Calculated properties

Q: What does r²SCAN+rVV10 give for BaO4RbTa (P4/nmm, tetragonal)?
A: The conventional cell volume (14 atoms) is 225.1 Å³.

Q: What does PBEsol give for MnCo (Pmma)?
A: The cell volume (Z = 2) is 39.98 Å³.

Task: estimate the r2SCAN result for P8PdW (P-31c, trigonal).
Answer: conventional cell volume 308.2 Å³ and number of formula units Z 2

Task: estimate the r2SCAN result for GeSn6 (P-1, triclinic).
Answer: conventional cell volume (14 atoms) 467.6 Å³

Task: estimate the MACE-MPA-0 (machine-learned potential) result for Ga2Sc3Zn7 (C2/m, monoclinic).
Answer: unit cell volume (Z = 2) 399.6 Å³ and volume per atom 16.65 Å³

Task: estimate the r2SCAN result for K2TiF4Cl2 (C2/m).
Answer: volume of the unit cell (Z = 2) 345.9 Å³

Task: estimate the r2SCAN result for Rh2SbZr (P63/mmc, hexagonal).
Answer: unit cell volume 142.9 Å³ and number of formula units Z 2

Task: estimate the r²SCAN+rVV10 result for Bi2MgY (P4/nmm, tetragonal).
Answer: cell volume 221.1 Å³ and number of atoms in the cell 8

Task: estimate the PET-OMat-S (machine-learned potential) result for C3Hf2Mo (P63mc, hexagonal).
Answer: unit-cell volume (12 atoms) 175.9 Å³

Task: estimate the LDA result for MgO4Sn3 (Pmm2, orthorhombic).
Answer: unit cell volume (8 atoms) 133.5 Å³

Task: estimate the r2SCAN result for LaPb2 (Cmmm, orthorhombic).
Answer: unit cell volume (12 atoms) 375.6 Å³

Q: What does r2SCAN give for Pb4S4SeSn4Te3 (Cm, monoclinic) (remark: doubtful: the cells may differ in a second way, such as a distortion that only some of them made, so their differences needn't come from the stated change)?
A: The volume of the conventional unit cell is 942.7 Å³, the number of formula units Z is 2 and the volume per atom is 29.46 Å³.